DFT results

r²SCAN+rVV10 run on K₂PdSe₄V [Fddd] finished: ħω_p = 1.40 eV, RMS Fermi velocity = 1.78 ×10⁵ m/s, interconnect figure of merit ρλ = 56.1 ×10⁻¹⁶ Ω m², smallest intraband plasma frequency = 1.10 eV, maximum plasma frequency = 1.70 eV, ρλ product along the best axis = 36.9 ×10⁻¹⁶ Ω m²
r²SCAN+rVV10 run on SbTe₄Ti [C2/m] finished: ħω_p = 3.08 eV, RMS Fermi velocity = 4.54 ×10⁵ m/s, interconnect figure of merit ρλ = 25.5 ×10⁻¹⁶ Ω m², smallest intraband plasma frequency = 2.37 eV, maximum plasma frequency = 3.94 eV, ρλ product along the best axis = 16.1 ×10⁻¹⁶ Ω m²
r²SCAN run on Ag₃Pd₃Se₈ [R3̄m] finished: ħω_p = 2.59 eV, RMS Fermi velocity = 2.93 ×10⁵ m/s, interconnect figure of merit ρλ = 25.7 ×10⁻¹⁶ Ω m², smallest intraband plasma frequency = 2.54 eV, maximum plasma frequency = 2.68 eV, ρλ product along the best axis = 23.8 ×10⁻¹⁶ Ω m²
r²SCAN run on ScHf2NbN4 [P2/m] finished: ħω_p = 6.11 eV, RMS Fermi velocity = 7.07 ×10⁵ m/s, interconnect figure of merit ρλ = 9.85 ×10⁻¹⁶ Ω m², smallest intraband plasma frequency = 4.89 eV, maximum plasma frequency = 7.25 eV, ρλ product along the best axis = 7.58 ×10⁻¹⁶ Ω m²